Simulation summary

* orthorhombic TaNbP2 (Pmm2, #25): rev-vdW-DF2 unit cell volume 63.90 Å³, number of atoms in the cell 4, volume per atom 15.97 Å³
* orthorhombic CdZnSSe (Pmc21, #26): PET-MAD-S 1.6+D3(BJ) (machine-learned potential) unit cell volume 187.9 Å³, number of formula units Z 2, volume per atom 23.49 Å³
* C14H4Te12 (P-1): rVV10 unit cell volume 628.8 Å³, number of atoms in the cell 30, volume per atom 20.96 Å³
* rhombohedral NaFePb2O6 (R3, #146): DFT (r2SCAN) unit cell volume (hexagonal axes) 389.4 Å³, number of formula units Z 3
* monoclinic Ba3Sr3O2S4 (Cm, #8): Hartree-Fock unit cell volume 692.7 Å³, number of atoms in the cell 24
* orthorhombic Sr2IrPtIn4 (Amm2, #38): DFT (PBEsol) unit cell volume 378.2 Å³, number of formula units Z 2, volume per atom 23.64 Å³
* monoclinic Na4Ni2AlGaF14 (C2/m, #12): DFT (PBEsol) (remark: not the ground state) unit cell volume 528.9 Å³, number of formula units Z 2, volume per atom 12.02 Å³
* NbSn2PtTe8 (P2/m): r2SCAN+D3(BJ) unit cell volume 356.0 Å³, number of atoms in the cell 12
* CoFe (Cmme): PET-OMat-S (machine-learned potential) unit cell volume 90.96 Å³, number of atoms in the cell 8
* tetragonal Pb4SSeTe2 (P4mm, #99): DFT (PBEsol) unit cell volume 243.1 Å³, number of formula units Z 1
* rhombohedral CuZrNS (R-3m, #166): DFT (r2SCAN) unit cell volume (hexagonal axes) 341.8 Å³, number of formula units Z 6
* monoclinic In4Se5S (Cm, #8): r2SCAN+D3(BJ) unit cell volume 509.3 Å³, number of formula units Z 2, volume per atom 25.47 Å³
* monoclinic Zr3GeSn2 (Cm, #8): DFT-LDA unit cell volume 249.1 Å³, number of formula units Z 2
* Ac2HfN2Te2 (I4/mmm): hybrid DFT (HSE06) unit cell volume 333.4 Å³, number of atoms in the cell 14
* monoclinic LiSc(CN2)2 (C2/m, #12): rev-vdW-DF2 unit cell volume (Z = 2) 180.3 Å³
* monoclinic Fr3HBrCl (C2/m, #12): rMS-RPBEl unit cell volume (24 atoms) 1204 Å³
* monoclinic BaBeSiO4 (Cm, #8): DFT (r2SCAN) unit cell volume (Z = 2) 191.2 Å³
* orthorhombic LaPt5Si3 (Cmcm, #63): DFT (r2SCAN) unit cell volume 624.2 Å³, number of atoms in the cell 36, volume per atom 17.34 Å³
* cubic manganese chloride (MnCl2) (Fm-3m, #225): PBE+D2 (remark: not the ground state) unit cell volume (12 atoms) 255.4 Å³
* rhombohedral Nb6Ti7 (R-3m, #166): DFT (PBEsol) unit cell volume (hexagonal axes) 656.8 Å³, number of formula units Z 3
* cubic Np4SO3 (Pm-3m, #221): LDA+U (remark: doubtful) unit cell volume 133.8 Å³, number of formula units Z 1
* trigonal Cd6Be2Se5Te3 (P3m1, #156): GAM unit cell volume 488.8 Å³, number of formula units Z 1, volume per atom 30.55 Å³
* GaRuNbO6 (P312): DFT (r2SCAN) unit cell volume 95.31 Å³, number of formula units Z 1
* tetragonal Ta3Al4 (I4/mmm, #139): DFT (r2SCAN) unit cell volume 235.3 Å³, number of formula units Z 2